Q: What does GGA-PBEsol give for TaFePtPd (I-4m2, No. 119)?
A: The unit cell volume is 114.7 Å³ and the number of atoms in the cell is 8.

Q: What does GGA-PBEsol give for HgHfCl<sub>6</sub> (R-3, No. 148)?
A: The unit cell volume (hexagonal axes, Z = 3) is 600.2 Å³ and the volume per atom is 25.01 Å³.

Task: estimate the MACE-MPA-0 (machine-learned potential) result for Mn<sub>3</sub>TeO<sub>6</sub> (R-3, No. 148).
Answer: volume of the conventional unit cell (hexagonal axes, 60 atoms) 765.1 Å³

Task: estimate the BEEF-vdW result for BaCaZn<sub>2</sub>Sn<sub>2</sub> (P-3m1, No. 164).
Answer: cell volume (6 atoms) 172.6 Å³ and volume per atom 28.76 Å³

Q: What does GGA-PBE give for ZrVH<sub>3</sub> (Cmcm, No. 63)?
A: The volume of the unit cell is 177.0 Å³ and the number of formula units Z is 4.

Task: estimate the r²SCAN result for Mg<sub>2</sub>Zr<sub>2</sub>CuAgAu<sub>2</sub> (P-4m2, No. 115).
Answer: unit cell volume (Z = 1) 144.8 Å³ and volume per atom 18.10 Å³

Q: What does GGA-PBEsol give for CdHgSiSe4 (I-4)?
A: The unit-cell volume is 355.7 Å³ and the number of formula units Z is 2.

Q: What does optB88-vdW give for beta-MoGe<sub>2</sub>?
A: The cell volume V is 95.80 Å³, the number of atoms in the cell is 6 and the volume per atom is 15.97 Å³.

Task: estimate the r²SCAN result for Ni<sub>3</sub>Zn<sub>2</sub>Si (P-3m1, No. 164).
Answer: volume of the unit cell (Z = 1) 67.74 Å³

Task: estimate the HSE06+D3 result for Sn<sub>2</sub>Ge<sub>2</sub>S<sub>3</sub>Se<sub>5</sub> (Pm, No. 6).
Answer: unit cell volume 286.5 Å³ and number of formula units Z 1

Q: What does GGA-PBEsol give for AlBN<sub>2</sub> (P-4m2, No. 115)?
A: The unit cell volume (8 atoms) is 64.14 Å³ and the volume per atom is 8.018 Å³.

Q: What does MACE-MPA-0 (machine-learned potential) give for HfWO<sub>5</sub> (Pmc2<sub>1</sub>, No. 26)?
A: The unit cell volume (Z = 2) is 251.3 Å³.

Q: What does r2SCAN+rVV10 give for cubic perovskite YAlO<sub>3</sub>?
A: The volume of the conventional unit cell is 49.57 Å³ and the number of formula units Z is 1.

Q: What does PET-OMat-S (machine-learned potential) give for NbCoNi<sub>2</sub>Al<sub>4</sub> (P4/mmm, No. 123)?
A: The unit-cell volume (Z = 1) is 106.8 Å³.

Task: estimate the r2SCAN+U result for MgCoF<sub>4</sub> (I-42m, No. 121).
Answer: conventional cell volume (24 atoms) 256.6 Å³

Q: What does WC give for LaScF<sub>6</sub> (P-3m1, No. 164)?
A: The unit cell volume is 117.4 Å³ and the number of atoms in the cell is 8.

Task: estimate the GGA-PBEsol result for K<sub>2</sub>Cu<sub>2</sub>SeS (C2/m, No. 12).
Answer: cell volume 534.8 Å³ and number of formula units Z 4

Q: What does r2SCAN0 give for Rb4Ge(P2S6)2 (C2/c)?
A: The conventional cell volume is 2386 Å³ and the number of formula units Z is 4.

Task: estimate the r²SCAN result for Li<sub>23</sub>Zr<sub>12</sub>N<sub>23</sub> (R3, No. 146).
Answer: volume of the unit cell (hexagonal axes) 1825 Å³ and number of atoms in the cell 174

Q: What does PET-OMat-S (machine-learned potential) give for wurtzite CdS?
A: The volume of the unit cell (Z = 2) is 104.7 Å³ and the volume per atom is 26.18 Å³.

Task: estimate the LDA result for Ti2SnN (R-3m).
Answer: unit cell volume (hexagonal axes) 167.6 Å³ and number of atoms in the cell 12

Task: estimate the r²SCAN result for Mg<sub>6</sub>SiGe<sub>3</sub> (Amm2, No. 38).
Answer: cell volume V 391.0 Å³, number of formula units Z 2 and volume per atom 19.55 Å³

Task: estimate the r²SCAN result for YPtSn (F-43m).
Answer: cell volume V (12 atoms) 289.9 Å³

Task: estimate the r2SCAN+U result for AgFeMo2O8 (C2/c).
Answer: cell volume V (Z = 4) 712.3 Å³ and volume per atom 14.84 Å³

Q: What does r²SCAN give for BaMgTe<sub>2</sub> (R-3m, No. 166)?
A: The volume of the unit cell (hexagonal axes) is 412.7 Å³ and the number of atoms in the cell is 12.

Q: What does r2SCAN+U give for CaMnAl<sub>2</sub>O<sub>6</sub> (P2<sub>1</sub>/c, No. 14)?
A: The cell volume V is 781.6 Å³ and the number of atoms in the cell is 80.

Q: What does GFN1-xTB (tight binding) give for InGaAsP (P-4m2, No. 115)?
A: The unit cell volume (8 atoms) is 196.2 Å³.

Task: estimate the r²SCAN result for LiAlSiO<sub>4</sub> (Pc, No. 7).
Answer: unit cell volume 160.9 Å³, number of atoms in the cell 14 and volume per atom 11.49 Å³

Q: What does r2SCAN+rVV10 give for LiSrCuGeSe<sub>4</sub> (I-4, No. 82)?
A: The conventional cell volume is 375.7 Å³ and the number of formula units Z is 2.

Task: estimate the GFN1-xTB (tight binding) result for alpha-Sn (Fd-3m).
Answer: unit cell volume (8 atoms) 275.5 Å³ and volume per atom 34.43 Å³

Task: estimate the r²SCAN result for YAu<sub>3</sub> (Pmmn, No. 59).
Answer: volume of the unit cell 158.6 Å³ and number of atoms in the cell 8

Task: estimate the r2SCAN+rVV10 result for Ba<sub>4</sub>CrAs<sub>4</sub> (P4<sub>2</sub>/nmc, No. 137).
Answer: cell volume (Z = 2) 599.4 Å³